PBE+D3 run on orthorhombic lanthanum indium oxide [Pnma, no. 62] finished: unit cell volume (Z = 4) = 283.6 Å³, volume per atom = 14.18 Å³
DFT (LDA) run on BiSbTe3 [R3m, no. 160] finished: unit-cell volume (hexagonal axes) = 478.3 Å³, number of atoms in the cell = 15
r2SCAN+SOC run on YScCS [R3m] finished: cell volume (hexagonal axes, Z = 3) = 205.5 Å³
DFT-r2SCAN run on BaNiPF [P4/nmm, no. 129] finished: unit cell volume (Z = 2) = 149.8 Å³